According to r2SCAN, UMg3N4 (I4/mmm) has a computed direct band gap with SOC of 1.18 eV.
At the r2SCAN level, Pb4La3BiO14 (C2) shows a computed direct band gap with SOC of 1.69 eV.
According to r2SCAN, cesium hexatantalate (I4/m) has a computed direct band gap with SOC of 4.19 eV.
At the r2SCAN level, β-sodium diuranate shows a computed direct band gap with SOC of 1.66 eV.
At the r2SCAN level, CuIrNa2H6 (P-3m1) shows a computed direct band gap with SOC of 1.66 eV.
According to r2SCAN, Cr2BiTlO8 (P-3) has a computed direct band gap with SOC of 2.28 eV.
At the r2SCAN level, SrPtS2O8 (C2/m) shows a computed direct band gap with SOC of 2.22 eV.
At the r2SCAN level, UBa3Tl2O9 (P-3m1) shows a computed direct band gap with SOC of 1.41 eV.
At the r2SCAN level, AcSiBO5 (P3121) shows a computed direct band gap with SOC of 5.89 eV.
According to r2SCAN, VKTeO5 (P21/c) has a computed direct band gap with SOC of 3.52 eV.
According to r²SCAN+rVV10, Na2AgPaBr8 (P2/m) has a computed direct band gap with SOC of 0.71 eV.
According to r2SCAN, SnPdSr2O6 (P21/c) has a computed direct band gap with SOC of 0.91 eV.
According to r2SCAN, BiCs3F8 (P63mc) has a computed direct band gap with SOC of 1.48 eV.
According to r²SCAN+rVV10, RhSbS4 (C2/m) has a computed direct band gap with SOC of 1.61 eV.
According to r2SCAN, PbKIF2 (Cmcm) has a computed direct band gap with SOC of 3.15 eV.
According to r²SCAN+rVV10, HgMgTe2 (R3m) has a computed direct band gap with SOC of 0.39 eV.